Computed values

compound, space group, system, theory, remark, specific surface energy [J/m²]
(012)-oriented AlB12LiMg2Y2 surface, "Pmm2, no. 25", -, r²SCAN, -, 1.96
(023)-oriented BMn2Re surface, "Cmcm, no. 63", -, r²SCAN, -, 2.55
(10-14)-oriented Ge2Ni10O16Sb surface, "R-3m, no. 166", -, r²SCAN, -, 0.81
(101)-oriented Cu4HfY surface, "P4/mmm, no. 123", 9.3 Å thick, r²SCAN, -, 1.86
Si3B4O12, Fdd2, (100) surface, r2SCAN+rVV10, -, 1.13
(111)-oriented F6FeKRb2 surface, "Fm-3m, no. 225", a half layer of K termination above Rb, r2SCAN+U, -, 0.38
SrPbTi2O6, I4mm, (114) surface, r2SCAN+rVV10, may be polar, 1.57
(010)-oriented Ni2P4Sr surface, "Fddd, no. 70", 2 P termination above SrNi2, r²SCAN, -, 1.03
(100)-oriented BeCd3Te4 surface, "I-42m, no. 121", 6.3 Å thick, HSE, -, 0.69
(001)-oriented OZn2Zr3 surface, "P4_132, no. 213", 3.6 Å thick, MACE-MPA-0 (machine-learned potential), -, 1.66
In4Sb3P, Pmm2, (100) surface, r2SCAN+rVV10, -, 0.58
(311)-oriented rocksalt OZn surface, "Fm-3m, no. 225", a half layer of O termination above Zn, r²SCAN, -, 1.18
(010)-oriented Ag2CuZn3 surface, "Cmmm, no. 65", 12.6 Å thick, r²SCAN, -, 1.19
(010)-oriented Cd2Hg2STe3 surface, "Cm, no. 8", 6.7 Å thick, r2SCAN+D3(BJ), doubtful: it includes the strain energy of another functional's geometry, 0.33
(100)-oriented BaGa2GeIn surface, "C2, no. 5", 9.7 Å thick, HISS+SOC, doubtful: it includes the strain energy of another functional's geometry, 0.49
Ba4Bi3O10, I4/mmm, "(105) surface, ending in half a plane of Ba2O over O", r²SCAN, -, 0.64